[PBEsol, quasi-harmonic to first order, at constant pressure, with the electrons' part, if any] LuScO₃ (lutetium scandium oxide) in Pnma: heat capacity at constant pressure at 300 K by PBEsol = 100.0 J/(mol K)
[PBEsol, quasi-harmonic to first order, at constant pressure] Y₄H₅ in P-42m: heat capacity at constant pressure at 300 K by PBEsol = 123.3 J/(mol K)
[PBEsol, quasi-harmonic to first order, at constant pressure, with the electrons' part, if any] Al3Ge5Si2As2 in P-4m2: heat capacity at constant pressure at 300 K by PBEsol = 269 J/(mol K)
[PBEsol, quasi-harmonic to first order, at constant pressure, with the electrons' part, if any] YHgTlPb in P42/mmc: heat capacity at constant pressure at 300 K by PBEsol = 104.0 J/(mol K)
[PBEsol, quasi-harmonic to first order, at constant pressure] LaRuPO in P4/nmm: heat capacity at constant pressure at 300 K by PBEsol = 87.6 J/(mol K)
[PBEsol, quasi-harmonic to first order, at constant pressure, with the electrons' part, if any] TiMo₃B₄ in Amm2: heat capacity at constant pressure at 300 K by PBEsol = 147.2 J/(mol K)
[PBEsol, quasi-harmonic to first order, at constant pressure] PrRe2B2 in Fddd: heat capacity at constant pressure at 300 K by PBEsol = 104.5 J/(mol K)
[PBEsol, quasi-harmonic to first order, at constant pressure] PrPaB₄C₄ in P4/m: heat capacity at constant pressure at 300 K by PBEsol = 150 J/(mol K)
[PBEsol, quasi-harmonic to first order, at constant pressure, with the electrons' part, if any] zinc-blende magnesium selenide (MgSe) in F-43m: heat capacity at constant pressure at 300 K by PBEsol = 46.2 J/(mol K) [experiment: MgSe (rock salt, Fm-3m): heat capacity 47.98 J/(mol K) (298 K)]
[PBEsol, quasi-harmonic to first order, at constant pressure] AcRu₂Si₂ in I4/mmm: heat capacity at constant pressure at 300 K by PBEsol = 113.5 J/(mol K)
[PBEsol, quasi-harmonic to first order, at constant pressure, with the electrons' part, if any] orthorhombic Ag₃Sn: heat capacity at constant pressure at 300 K by PBEsol = 103.6 J/(mol K)
[PBEsol, quasi-harmonic to first order, at constant pressure, with the electrons' part, if any] ThRuBN in P4/nmm: heat capacity at constant pressure at 300 K by PBEsol = 82.4 J/(mol K)
[PBEsol, quasi-harmonic to first order, at constant pressure, with the electrons' part, if any] SrLaNi₄P₄ in P4/mmm: heat capacity at constant pressure at 300 K by PBEsol = 241 J/(mol K)
[PBEsol, quasi-harmonic to first order, at constant pressure, with the electrons' part, if any] PaPtIn in F-43m: heat capacity at constant pressure at 300 K by PBEsol = 76.2 J/(mol K)
[PBEsol, quasi-harmonic to first order, at constant pressure, with the electrons' part, if any] CuSiP2 in I-42d: heat capacity at constant pressure at 300 K by PBEsol = 86.8 J/(mol K)
[PBEsol, quasi-harmonic to first order, at constant pressure] L12 lanthanum tristannide (LaSn3) in Pm-3m: heat capacity at constant pressure at 300 K by PBEsol = 103.2 J/(mol K)